Computed values

Formula  Space group  Case  Method  Remark  ΔEf [eV per atom]
TaZn7  Fm-3m  -  PET-OMAD-S (machine-learned potential)  -  0.0
GeCr2VSe4S2  P1  -  BEEF-vdW  doubtful: it includes the strain energy of another functional's geometry  -0.5
MgAgHf2Zr2Pd2  P4mm  superlattice with 3/3 periodicity  r2SCAN meta-GGA  -  -0.4
Co2V2O7 (cobalt pyrovanadate)  Fdd2  -  r2SCAN+U  -  -2.0
Sc3VFe8  R3m  -  r2SCAN meta-GGA  -  -0.1
LaPdAs  I4_1md  -  r2SCAN meta-GGA  -  -1.4
K2NaGaO3  Cmme  -  r2SCAN meta-GGA  -  -1.8
CaPtGa2O5  Pmmm  -  r2SCAN meta-GGA  -  -1.7